{"compound": "O6PtSn2", "space_group": "Pnnm", "method": "r²SCAN", "unit cell volume (Z = 2) [Å³]": 238.0}
{"compound": "CrSb5Ti10", "space_group": "I422", "method": "r²SCAN", "unit cell volume [Å³]": 581.4, "number of atoms in the cell": 32}